Simulation summary

Cs3LuCl6 (space group P21/c) by HSE06 hybrid DFT => conventional cell volume 773.8 Å³, number of atoms in the cell 20
Cs2KCdF6 (space group No. 12) by HISS => conventional cell volume 404.9 Å³, number of atoms in the cell 20
La4O4S3 (space group No. 38) by r2SCAN meta-GGA => conventional cell volume (Z = 2) 441.5 Å³
Cu8Ru (space group No. 139) by rMS-RPBEl => conventional cell volume (18 atoms) 212.4 Å³
BaSrZr2Te6 (space group No. 187) by PET-OMat-S (machine-learned potential) => conventional cell volume 344.4 Å³, number of formula units Z 1
CsAuCl3 (space group No. 114) by r2SCAN+rVV10 => conventional cell volume (20 atoms) 683.2 Å³
C12H10Br2Se2 (space group No. 4) by r2SCAN+rVV10 => conventional cell volume (52 atoms) 653.1 Å³, volume per atom 12.56 Å³
TaMo5 (space group No. 65) by EAM (force field) => conventional cell volume (12 atoms) 191.1 Å³
Ra2LaTaO6 (space group No. 12) by r2SCAN meta-GGA => conventional cell volume (Z = 2) 335.2 Å³, volume per atom 16.76 Å³
NaLiTa2O6 (space group No. 65) by DFT (PBEsol) => conventional cell volume 232.4 Å³, number of formula units Z 2
CuAuO(SeO3) (space group P-1) by r2SCAN+rVV10 => conventional cell volume (14 atoms) 199.8 Å³
MgP4 (space group P21/c) by WC => conventional cell volume (Z = 2) 193.7 Å³, volume per atom 19.37 Å³
C17H19ClN2Ti (space group P-1) by r2SCAN+rVV10 => conventional cell volume 760.0 Å³, number of atoms in the cell 80
NaTe3 (space group No. 165) by r2SCAN meta-GGA => conventional cell volume (Z = 12) 1589 Å³
SnSiAs2S2 (space group P1) by vdW-DF2 => conventional cell volume 172.3 Å³, number of formula units Z 1, volume per atom 28.72 Å³
Rh16W7O44(ClO4) (space group Fmmm) by r2SCAN meta-GGA => conventional cell volume 3122 Å³, number of atoms in the cell 288, volume per atom 10.84 Å³
CdInGaGeN4 (space group No. 82) by vdW-DF2 => conventional cell volume 232.9 Å³, number of formula units Z 2, volume per atom 14.56 Å³
NbVC (space group No. 156) by DFT (PBEsol) => conventional cell volume 36.74 Å³, number of atoms in the cell 3
Sn4Ta4TeSe3 (space group No. 107) by DFT-LDA => conventional cell volume 532.7 Å³, number of atoms in the cell 24
NaNiCoO4 (space group P2/m) by r2SCAN meta-GGA => conventional cell volume (7 atoms) 73.64 Å³, volume per atom 10.52 Å³
HfZrSi4C6 (space group No. 8) by DFT (PBEsol) => conventional cell volume 287.7 Å³, number of formula units Z 2
TeO2 (space group No. 19) by PET-MAD-S 1.6 (machine-learned potential) => conventional cell volume (12 atoms) 188.3 Å³
CsTl2NbTeSe3 (space group No. 8) by HSE06 hybrid DFT => conventional cell volume (16 atoms) 590.7 Å³, volume per atom 36.92 Å³
SnGeSiO6 (space group P312) by HSE06 hybrid DFT => conventional cell volume (9 atoms) 86.03 Å³